Q: What does r²SCAN give for ZnIr$_{3}$La$_{2}$P$_{4}$ [P$\bar{4}$m2, #115]?
A: The volume of the unit cell is 173.3 Å³, the number of formula units Z is 1 and the volume per atom is 17.33 Å³.

Q: What does PBEsol give for VHfSi [Pnma, #62]?
A: The volume of the unit cell (Z = 4) is 186.5 Å³.

Q: What does LDA give for K$_{2}$O$_{6}$IBr [R3m, #160]?
A: The volume of the unit cell (hexagonal axes, 30 atoms) is 473.2 Å³.

Q: What does r²SCAN give for ZrZn$_{6}$O$_{8}$ [Fm$\bar{3}$m, #225]?
A: The volume of the unit cell is 642.9 Å³ and the number of atoms in the cell is 60.

Q: What does PET-OMat-S (machine-learned potential) give for Mg2Pb3GeSn2Se8 [C2/m]?
A: The volume of the unit cell (Z = 2) is 848.6 Å³.

Q: What does PET-OMAD-S (machine-learned potential) give for Pt [Fm$\bar{3}$m, #225]?
A: The volume of the unit cell is 59.99 Å³ and the number of atoms in the cell is 4.

Q: What does r²SCAN+rVV10 give for NO2F [Cmcm]?
A: The volume of the unit cell (16 atoms) is 208.0 Å³.

Q: What does SevenNet-l3i5 (machine-learned potential) give for Sr$_{2}$Ba$_{2}$NaB$_{3}$N$_{6}$ [Fmmm, #69]?
A: The volume of the unit cell (56 atoms) is 938.5 Å³.

Task: estimate the r²SCAN result for In$_{3}$Rh$_{2}$Ru [P4/mmm, #123].
Answer: volume of the unit cell (6 atoms) 98.95 Å³

Task: estimate the PET-OMat-S (machine-learned potential) result for SnPdAuAg [Pmn2$_{1}$, #31].
Answer: volume of the unit cell 146.0 Å³ and number of formula units Z 2

Q: What does PW91 give for PdSi [F$\bar{4}$3m, #216]?
A: The volume of the unit cell is 163.6 Å³ and the number of formula units Z is 4.

Q: What does r²SCAN give for Ba$_{2}$C$_{6}$N [P$\bar{3}$m1, #164]?
A: The volume of the unit cell is 135.1 Å³ and the number of atoms in the cell is 9.